DFT results

When Cu9Si (Cmmm) (element: Cu) is calculated with r2SCAN, initial state alone, the mean Cu 2p3/2 core-electron binding energy (CEBE) neglecting final-state effects is 933.00 eV and the site-to-site spread (max − min) of Cu 2p3/2 binding energies in the initial-state approximation is 0.61 eV.